Calculated properties

crystal  symmetry  system  functional  remark  result
FeCoSi4  #97  -  DFT-r2SCAN  -  volume per atom 11.9 A^3/atom
PdPt4InGe  #123  -  DFT-r2SCAN  -  spectral width of the indefinite-permittivity range 0.00 eV; average interband ε₂ between 800 and 2500 nm 38
C8H9NO6  Pc  -  r²SCAN+rVV10 shifted to the HSE06 gap  -  long-wavelength index of refraction 1.68; high-frequency relative permittivity 2.81; refractive index at a wavelength of 589 nm 1.70; long-wavelength refractive-index anisotropy 0.339; birefringence at 589 nm 0.368; constringence 35
schafarzikite-type ZnSb2O4  -  at 300 K  DFT-r2SCAN  -  frequency below which phonons contribute 50% of κ_L in 100 nm grains 60 cm^-1; frequency below which phonons contribute 90% of κ_L in 100 nm grains 333 cm^-1
CaIn2F8  #12  O_{F}, site 8j at 0.14 0.19 0.32  DFT-HSE06  further charges may be stable  (3+/2+) charge transition level above the VBM 1.13 eV; (3+/2+) charge transition level below the CBM 5.77 eV; (2+/1+) charge transition level above the VBM 1.30 eV; (2+/1+) charge transition level below the CBM 5.60 eV; (1+/0) charge transition level above the VBM 2.04 eV; (1+/0) charge transition level below the CBM 4.86 eV
LaIr4Zn  #187  -  DFT-r2SCAN  -  plasma frequency 3.42 eV; RMS Fermi velocity 3.24 ×10⁵ m/s; ρ·λ 15.3 ×10⁻¹⁶ Ω m²; min. plasma freq. 2.72 eV; ħω_p (max) 3.72 eV; product of resistivity and electron mean free path along the most favourable axis 13.3 ×10⁻¹⁶ Ω m²
SnNb2O6  C2/c  -  DFT-r2SCAN  -  % change in a per 1% change in cell volume 0.37; relative change in lattice constant b (%) for a volume expansion of 1% 0.21; percentage lattice strain Δc/c at 1% volume dilatation 0.43
Ca2CuGa3  #25  -  DFT-r2SCAN  -  ρλ product along the least favorable axis 25.7 ×10⁻¹⁶ Ω m²